Within r2SCAN meta-GGA, tetragonal CoFO (P41212, No. 92) (FM configuration) is found to have a volume of 9.7 Å³ per atom.

Within DFT-LDA, tetragonal Co5Sb2Y2 (P4/mmm, No. 123) is found to have a volume of 16.1 Å³ per atom.